First-principles data

GGA-PBEsol gives C54 titanium digermanide a unit cell volume (Z = 8) of 371.7 Å³.
PET-MAD-S 1.6 (machine-learned potential) gives SrCaAl in P4/nmm a unit cell volume of 215.8 Å³, a number of atoms in the cell of 6 and a volume per atom of 35.96 Å³.
r²SCAN gives TaMo₂CN₂ in P3m1 a unit cell volume of 62.90 Å³, a number of formula units Z of 1 and a volume per atom of 10.48 Å³.
r²SCAN gives MgAl2SnN4 in Pc a unit cell volume (16 atoms) of 191.7 Å³ and a volume per atom of 11.98 Å³.
GGA-PBEsol gives CsCl-type LiPb a unit cell volume of 43.08 Å³, a number of formula units Z of 1 and a volume per atom of 21.54 Å³.
GGA-PBE gives rock-salt NaF in Fm-3m a unit cell volume of 104.9 Å³ and a number of formula units Z of 4.
r2SCAN+D4 predicts that BaAgI₃ in C2/m has a unit cell volume of 815.9 Å³ and a number of formula units Z of 4.
r²SCAN gives Hf₄CoAg in P4/mmm (remark: doubtful) a unit cell volume of 114.8 Å³ and a number of formula units Z of 1.
r²SCAN predicts that Sr3Mg2Pd4 in C2/m has a unit cell volume of 443.7 Å³ and a number of atoms in the cell of 18.
GGA-PBEsol predicts that MgHN in Ama2 has a unit cell volume of 114.1 Å³ and a number of formula units Z of 4.
GGA-PBEsol gives HfIrAu in Cmcm a unit cell volume (12 atoms) of 208.1 Å³.
GGA-PBEsol gives MnFeAl2 in Cmcm a unit cell volume (16 atoms) of 192.2 Å³.